Calculated properties

Formula & Symmetry & System & Theory & Remark & Result \\
\hline
Li3NbO4 & I4/mmm & +0.75% biaxial strain in the (110) plane & PBEsol & - & lowest optical phonon at the zone centre (negative if imaginary) -152.2 cm⁻¹ \\
tetragonal TaVRu2 & P4/mmm & - & r2SCAN & - & lowest optical phonon at the zone centre (negative if imaginary) 108.1 cm⁻¹ \\
MgPbF6 & R-3 & - & r2SCAN & - & lowest optical phonon at the zone centre (negative if imaginary) 123.6 cm⁻¹; mean electronic relative permittivity 2.299; long-wavelength refractive index (mean over directions) 1.516; birefringence (extraordinary less ordinary index) 0.007 \\
Mg3CdS4 & R-3m & on the lattice of Mg3ZnS4 & r2SCAN & - & lowest optical phonon at the zone centre (negative if imaginary) 93.11 cm⁻¹; mean electronic relative permittivity 5.493; long-wavelength refractive index (mean over directions) 2.344; birefringence (extraordinary less ordinary index) -0.001 \\
rhombohedral ordered Ba2NBr0.5I0.5 & R-3m & - & PET-MAD-S 1.6 (machine-learned potential) & - & lowest optical phonon at the zone centre (negative if imaginary) 31.92 cm⁻¹ \\
MoSi2-type AlAu2 & - & - & PBEsol & - & lowest optical phonon at the zone centre (negative if imaginary) 91.37 cm⁻¹ \\
orthorhombic RePd2 & Cmcm & - & HSE06 & - & lowest optical phonon at the zone centre (negative if imaginary) 118.3 cm⁻¹ \\
tetragonal V4NbB4 & I4/m & with the lattice vectors of V4NbC4 & r2SCAN & - & lowest optical phonon at the zone centre (negative if imaginary) 146.6 cm⁻¹ \\
monoclinic Cd2ZnO3 & Cc & - & SevenNet-0 (machine-learned potential) & - & lowest optical phonon at the zone centre (negative if imaginary) 55.45 cm⁻¹ \\
CsKScBiSe4 & P2/m & - & PBEsol & - & lowest optical phonon at the zone centre (negative if imaginary) 43.00 cm⁻¹; mean electronic relative permittivity 7.918; long-wavelength refractive index (mean over directions) 2.814 \\
monoclinic ordered AuAlSe1.5Te0.5 & C2 & under an applied pressure of 6 GPa & PBEsol & - & lowest optical phonon at the zone centre (negative if imaginary) 44.65 cm⁻¹ \\
HfS2 & R-3m & at 1 GPa & r²SCAN+D3(BJ) & - & lowest optical phonon at the zone centre (negative if imaginary) 161.0 cm⁻¹ \\
beta-Co2As2O7 & C2/m & - & HSE06 & doubtful: two programs disagree under PBEsol & lowest optical phonon at the zone centre (negative if imaginary) -336.0 cm⁻¹ \\
cubic ZrCuIn & F-43m & with the lattice vectors of ZrAuIn & HSEsol & - & lowest optical phonon at the zone centre (negative if imaginary) 143.5 cm⁻¹ \\
rhombohedral KScTe2 & R-3m & - & r²SCAN+D3(BJ)-ATM & - & lowest optical phonon at the zone centre (negative if imaginary) 94.77 cm⁻¹; mean electronic relative permittivity 7.118; long-wavelength refractive index (mean over directions) 2.668 \\
W2CrMn & Fm-3m & - & HSE06 & - & lowest optical phonon at the zone centre (negative if imaginary) 153.7 cm⁻¹ \\
GaAl4N5 & R3m & at 8 GPa & PBEsol & - & lowest optical phonon at the zone centre (negative if imaginary) 108.2 cm⁻¹; mean lattice thermal conductivity at 300 K 150.3 W/(m K); lattice thermal conductivity across the c axis at 300 K 192.4 W/(m K); mean lattice thermal conductivity at 300 K with a single isotope of each element 156.0 W/(m K) \\
orthorhombic ordered Ga0.25In0.5Al0.25N & Cmmm & - & SevenNet-0 (machine-learned potential) & - & lowest optical phonon at the zone centre (negative if imaginary) -213.2 cm⁻¹ \\
hexagonal SrCuBi & P-6m2 & - & PBEsol & - & lowest optical phonon at the zone centre (negative if imaginary) 60.27 cm⁻¹ \\
orthorhombic HZnOF & Pnma & +4.5% [100]/[010] shear strain & PET-OMat-S (machine-learned potential) & - & lowest optical phonon at the zone centre (negative if imaginary) 55.83 cm⁻¹ \\
cubic Al3BN4 & P-43m & - & r²SCAN+D4 & - & lowest optical phonon at the zone centre (negative if imaginary) 352.1 cm⁻¹; mean electronic relative permittivity 4.478; long-wavelength refractive index (mean over directions) 2.116; birefringence (extraordinary less ordinary index) 0.000 \\
AlNbPt2 & P4/mmm & - & PBEsol & - & lowest optical phonon at the zone centre (negative if imaginary) 86.71 cm⁻¹ \\
L12 Ni3Ge & Pm-3m & ε_[111] = +0.8%, uniaxial & HSE06 & - & lowest optical phonon at the zone centre (negative if imaginary) 152.1 cm⁻¹ \\
tetragonal ordered MgSn0.5Ge0.5P2 & I-4 & - & PET-MAD-S 1.6 (machine-learned potential) & - & lowest optical phonon at the zone centre (negative if imaginary) 102.4 cm⁻¹; mean lattice thermal conductivity at 300 K 16.89 W/(m K); lattice thermal conductivity across the c axis at 300 K 16.50 W/(m K); lattice thermal conductivity along the c axis at 300 K 17.67 W/(m K); mean lattice thermal conductivity at 300 K with a single isotope of each element 17.84 W/(m K) \\
trigonal BaYCu2Ge2 & P-3m1 & - & PET-OMat-S (machine-learned potential) & - & lowest optical phonon at the zone centre (negative if imaginary) 65.12 cm⁻¹ \\
trigonal SbBP2 & P3m1 & - & r2SCAN & - & lowest optical phonon at the zone centre (negative if imaginary) -30.74 cm⁻¹ \\
hexagonal LuAuSi & P63mc & - & MACE-MPA-0 (machine-learned potential) & - & lowest optical phonon at the zone centre (negative if imaginary) 66.97 cm⁻¹ \\
orthorhombic Na2AgF3 & Immm & - & r2SCAN & - & lowest optical phonon at the zone centre (negative if imaginary) 77.76 cm⁻¹; mean electronic relative permittivity 2.395; long-wavelength refractive index (mean over directions) 1.548 \\
tetragonal titanium monosilicide (TiSi) & P4/mmm & - & r2SCAN & - & lowest optical phonon at the zone centre (negative if imaginary) 227.2 cm⁻¹ \\
trigonal TiSn2S3Se3 & P3m1 & with the lattice vectors of ZrSn2S3Se3 & PET-OMAD-S+D3(BJ) (machine-learned potential) & - & lowest optical phonon at the zone centre (negative if imaginary) 24.06 cm⁻¹ \\
β-mercury sulfide & - & ε_[001] = -1%, uniaxial & PBEsol & - & lowest optical phonon at the zone centre (negative if imaginary) 173.3 cm⁻¹ \\
tetragonal Sr2K2NiO2Se2 & I4/mmm & - & r2SCAN & doubtful & lowest optical phonon at the zone centre (negative if imaginary) -40.10 cm⁻¹ \\